## Y4CoCu3 (#123)
r2SCAN results
d ln M/d ln V: 1.04
bulk modulus under hydrostatic loading: 73.8 GPa

## Bi2S2Se (#71)
rev-vdW-DF2 results
remark: doubtful: it includes the strain energy of another functional's geometry
formation energy per atom: -0.37 eV/atom

## BaMg4Ga2 (#65)
r2SCAN results
small-sphere absorption in water over the 400–700 nm range: 16 μm²/μm³
small-sphere absorption in water over the 700–1350 nm range: 5.4 μm²/μm³

## Si–Ge0.6875Si0.3125 heterointerface on a (001) Si substrate
HSE06 + spin-orbit coupling results
conduction band step from Si to Ge0.6875Si0.3125: 0.244 eV
valence band step from Ge0.6875Si0.3125 to Si: -0.716 eV
calculated band gap Eg of Si: 1.12 eV
calculated band gap Eg of Ge0.6875Si0.3125: 0.651 eV

## AgInGeTe3S (#1)
PBEsol results
remark: doubtful
ε(0): 14.2

## fcc Al(111)/cubic Rb2O(111) junction
r2SCAN+rVV10 results
remark: this method failed a lab check: work of separation
ideal work of separation (W_sep): 0.401 J/m²

## NiPt2 (#12)
r2SCAN results
Ni 3d PDOS at EF (states/eV/Ni atom): 0.62
Pt 5d PDOS at EF (states/eV/Pt atom): 0.70

## KCdSb (#129), V_Cd
HSE06 results
(0/-1) CTL above the VBM: 0.03 eV
(0/-1) CTL below the CBM: 0.34 eV
(-1/-2) CTL above the VBM: 0.12 eV
(-1/-2) CTL below the CBM: 0.25 eV

## Ti6MnAs (#200)
r2SCAN results
bulk elastic modulus: 106 GPa

## K2LiPdF6 (#139)
r2SCAN results
volume per atom: 13.3 Å3/atom

## scandium tellurate (#136), V_Te
r2SCAN with HSE06 band edges results
(-1/-2) CTL above the VBM: 1.67 eV
(-1/-2) CTL below the CBM: 2.68 eV
(-2/-4) CTL above the VBM: 2.21 eV
(-2/-4) CTL below the CBM: 2.14 eV
(-4/-6) CTL above the VBM: 3.19 eV
(-4/-6) CTL below the CBM: 1.16 eV

## KMoO2 (#2)
r2SCAN results
calculated direct band gap: 1.73 eV

## Sn2B3N3F4 (#1)
HSE06 results
calculated direct band gap: 5.10 eV
calculated SOC-corrected band gap: 4.67 eV
crystal density: 3.43 g/cc
E_hull (compound itself excluded from the hull): 44 meV atom⁻¹

## ordered CdS0.2Te0.8 (#82), +3.38% shear strain between [001] and [110]
PET-OMat-S (machine-learned potential) results
strain energy Es: 2.379 meV atom⁻¹
shear stress component: 0.663 GPa

## RbIn2GaI8 (#147)
r2SCAN+rVV10 results
distance to the convex hull: 58 meV atom⁻¹
atomisation energy per atom: 2.47 eV/atom
crystal density: 4.39 g/cc
E_form (SOC): -0.725 eV/atom

## α-zirconium nitride iodide
HSE06 results
calculated E_gap: 2.16 eV

## monoclinic ZrO2 (P21/c), Ca on Zr's site next to a vacancy of O
r2SCAN results
relative energy of the most stable configuration found at 3.61 Å separation (q = 0, closest pair set to zero): 0.68 eV
relative energy of the most stable configuration found at 3.75 Å separation (q = 0, closest pair set to zero): 0.91 eV
relative energy of the most stable configuration found at 3.96 Å separation (q = 0, closest pair set to zero): 0.77 eV
relative energy of the most stable configuration found at 4.31 Å separation (q = 0, closest pair set to zero): 0.87 eV
relative energy of the most stable configuration found at 4.57 Å separation (q = 0, closest pair set to zero): 0.83 eV
relative energy of the most stable configuration found at 4.81 Å separation (q = 0, closest pair set to zero): 0.77 eV

## Np2TcIr3P4 (P-4m2)
r2SCAN results
band center ε_5d − EF of occupied Ir states: -3.81 eV
number of electrons in occupied 3p states per P atom: 3.4
band center ε_3p − EF of occupied P states: -5.21 eV

## monoclinic HfO2 (P21/c), C on O's site next to interstitial F
PBE0 results
remark: C_O–F_i(+1) can rearrange into a lower defect; C_O–F_i can rearrange into a lower defect
(+1/0) CTL above the VBM: 3.59 eV

## Si2Se (#63)
Boltzmann equation in r2SCAN+rVV10 results
average frequency-normalised phonon linewidth at room temperature (Boltzmann transport, r2SCAN): 0.63 %

## MoPt2Si3 (Pmc21)
r2SCAN results
small-sphere absorption in water over the 400–700 nm range: 8.5 μm²/μm³
small-sphere absorption in water over the 700–1350 nm range: 4.5 μm²/μm³

## gahnite (zinc aluminate), V_Al
r2SCAN with HSE06 band edges results
zero-phonon energy for electron capture at a centre of charge -2: 3.01 eV
avg. phonon energy (e⁻ capture at q = -2): 72 meV
photoluminescence peak energy for radiative recombination of a conduction-band electron with the defect in charge state -2: 1.93 eV

## non-crystalline Si–N (42.9 at.% Si and 57.1 at.% N), Ca_Si
HSE06 results
remark: this method failed its lab check in oxides; a learned potential made the glass
σ[ε(-1/-2)] over sites, level referenced to the VBM: 0.63 eV

## ZnMn3Nb2O9 (#158)
HSE06 results
calculated E_gap: 3.23 eV

## BaTaO2 (#12)
r2SCAN+rVV10 results
remark: doubtful: it includes the strain energy of another functional's geometry
formation energy per atom: -2.05 eV/atom

## Hf2Ta4Rh7Sb7(01-1) surface (#1)
r2SCAN results
remark: may be polar
surface energy: 1.77 J/m²

## ordered BiSI0.75Cl0.25 (#8)
PBEsol+D3(BJ) results
remark: doubtful
direction-averaged hole mass mh (harmonic mean): 1.210 mₑ

## non-crystalline Hf0.83Al0.17OxNy (N/(N+O) = 0.05)
r2SCAN+rVV10 results
remark: a learned potential made the glass
volumetric mass density: 8.80 g/cc

## TmCuW2O8 (P2/c), (010) surface
HSE06, as a correction to r2SCAN results
remark: 4f levels left out
surface electron affinity χ calculated with HSE06: 3.61 eV
HSE06 E_vac − E_VBM at the most stable surface: 6.01 eV

## LaCu6Al6 (Immm)
r2SCAN results
ε2 at 3 eV excluding the intraband (Drude) term: 16
ε2 at 5 eV excluding the intraband (Drude) term: 8.4

## chalcopyrite silver aluminium selenide
HSE06 results
total magnetic moment per atom: 0.00 μ_B/atom

## Heusler FeCo2In (#225)
HSE06 results
lowest ω_opt(Γ) (< 0 if imaginary): 178.8 cm^-1